Calculated properties

sX-LDA gives MgCuP [P6_3mc] a theoretical smallest valence-to-conduction band gap at the same k-point of 0.943 eV.
HSE06 hybrid DFT predicts that RbTlIn2ICl3 [Pm] has a theoretical smallest valence-to-conduction band gap at the same k-point of 2.760 eV.
revPBE0 predicts that Al6Si5 [R-3c] has a theoretical smallest valence-to-conduction band gap at the same k-point of 2.037 eV.
DFT-LDA predicts that AsSeI [P-1] (on the lattice of AsSI) has a theoretical smallest valence-to-conduction band gap at the same k-point of 0.904 eV.